Computed values

r2SCAN+rVV10 gives ZrTeS (P213) a total magnetic moment per formula unit of 0.00 Bohr magnetons.
HSE06 predicts that Cd3BeS4 (I-42m) has a total spin moment of 0.00 μB per formula unit.
optB86b-vdW predicts that SrPdMnGe$_2$ (F222) (remark: another spin order may be lower) has a total magnetic moment of 3.0 μB per formula unit.
HSE06 predicts that CoIn2PbO6 (R3) (remark: another spin order may be lower) has a total spin moment per formula unit of 3.0 μB.
r2SCAN gives Zr6PtGa (Pm-3) a magnetic moment of 0.49 μB/formula unit.
r2SCAN+rVV10 gives RaPdO$_2$ (Cmcm) a total magnetic moment of 0.00 μB/formula unit.
r2SCAN gives Ba$_3$HfO$_5$ (P4/ncc) a net moment of 0.00 μB/formula unit.
r2SCAN gives CoFe (Pm-3m) a total magnetic moment per formula unit of 4.78 μB.
HSE06 predicts that MgPt$_2$Al$_2$ (P$\bar{3}$m1) has a net magnetic moment of 0.00 μB per formula unit.
r2SCAN predicts that CsK$_4$Ag$_3$F$_{12}$ (Im$\bar{3}$) has a total spin moment of 2.0 μB/formula unit.
rMS-RPBEl gives Ba$_2$MnO$_3$ (Immm) (remark: another spin order may be lower) a net moment per formula unit of 3.32 μB.
r2SCAN+rVV10 predicts that Fr$_2$PaCl$_6$ (P$\bar{3}$m1) has a total magnetic moment of 1.00 μB per formula unit.
r2SCAN+U gives Li$_2$CuW$_2$O$_8$ (P$\bar{1}$) a magnetic moment of 0.00 μB/formula unit.
r2SCAN predicts that LuMnB$_2$ (Pnma) has a magnetic moment per formula unit of 0.00 μB.
r2SCAN+rVV10 gives Na$_4$Ti$_{11}$O$_{24}$ (Amm2) a net moment per formula unit of 0.00 μB.
HSE06+D3 predicts that MgCdTeSe (R3m) has a magnetic moment of 0.00 μB/formula unit.
r2SCAN+rVV10 gives CrFe$_3$As$_3$ (C2/m) a magnetic moment per formula unit of 11.18 μB.
r2SCAN+U+rVV10 gives Fe(HF$_2$)F$_2$ (C2/c) a net magnetic moment of 0.00 μB per formula unit.
r2SCAN predicts that CaPtSi$_3$ (I4mm) has a total magnetic moment of 0.00 μB per formula unit.
r2SCAN predicts that LaAg4Cd7 (I-4) has a net magnetic moment of 0.00 μB per formula unit.
PBE0 gives covellite CuS a total spin moment per formula unit of 0.00 μB.
LDA predicts that LiSbTe (F$\bar{4}$3m) has a net magnetic moment of 0.00 μB per formula unit.
PBE gives Ni$_2$H (R$\bar{3}$m) a total magnetic moment of 0.42 μB/formula unit.
HSE06 predicts that MnIr$_3$Al$_2$ (P$\bar{3}$m1) (remark: other calculations of this phase find no net moment) has a magnetic moment of 4.45 μB/formula unit.